Simulation summary

[r2SCAN] CaZnIn [Pnma, no. 62], neutral indium-on-zinc antisite defect (InZn), 24-atom cell: average outward breathing displacement of the defect's nearest neighbours = 0.060 angstrom, displacement d_max of the most displaced host atom = 0.123 angstrom
[r2SCAN] Li₂MgZnN₂ [R3m, no. 160], neutral zinc monovacancy (VZn), 24-atom cell: average outward breathing displacement of the defect's nearest neighbours = -0.168 angstrom, displacement d_max of the most displaced host atom = 0.423 angstrom
[r2SCAN] IrAg₂Zn₅ [C2/m, no. 12], neutral silver monovacancy (VAg), 32-atom cell: average outward breathing displacement of the defect's nearest neighbours = -0.050 angstrom, displacement d_max of the most displaced host atom = 0.095 angstrom
[r2SCAN] ordered In₀.₇₅Al₀.₂₅As [P4̄m2, no. 115], neutral arsenic monovacancy (VAs) (next to 2 Al and 2 In), 32-atom cell: average outward breathing displacement of the defect's nearest neighbours = -0.149 angstrom, displacement d_max of the most displaced host atom = 0.504 angstrom
[r2SCAN] Ti₅AgAl₄ [P4/mmm, no. 123], neutral aluminum monovacancy (VAl) (site 1 of 2), 40-atom cell: average outward breathing displacement of the defect's nearest neighbours = -0.015 angstrom, displacement d_max of the most displaced host atom = 0.064 angstrom
[r2SCAN] Ru₄IrNiAl₆ [P4mm, no. 99], neutral ruthenium monovacancy (VRu) (site 4 of 4), 48-atom cell: average outward breathing displacement of the defect's nearest neighbours = -0.012 angstrom, displacement d_max of the most displaced host atom = 0.034 angstrom
[r2SCAN] Tl₂PbHfSe₄ [C2/c, no. 15], neutral hafnium monovacancy (VHf), 32-atom cell: average outward breathing displacement of the defect's nearest neighbours = 0.521 angstrom, displacement d_max of the most displaced host atom = 0.988 angstrom
[PBEsol] Au6ZnGa [C2/m], neutral Au vacancy (next to 8 Au, 2 Ga and 2 Zn), 32-atom cell: average outward breathing displacement of the defect's nearest neighbours = -0.070 angstrom, displacement d_max of the most displaced host atom = 0.118 angstrom
[r2SCAN] La₂Au₃Zn₆ [P31m, no. 157], neutral gold-on-lanthanum antisite defect (AuLa), 33-atom cell: average outward breathing displacement of the defect's nearest neighbours = -0.094 angstrom, displacement d_max of the most displaced host atom = 0.600 angstrom